{"formula": "ZnH2", "sg": "P4_2/mnm", "case": "carriers: electrons", "xc": "a thermal average over PBEsol's bands (fitted to HSE06's)", "electron conductivity effective mass (HSE06) [mₑ]": 0.279}